DFT results

HfSi (hafnium monosilicide) (Cmcm)
functional: r2SCAN
density of states at the Fermi level: 0.22 per eV per atom

Yb2CdSb2 (Cmc21)
functional: r2SCAN+rVV10
density of states at the Fermi level: 0.25 per eV per atom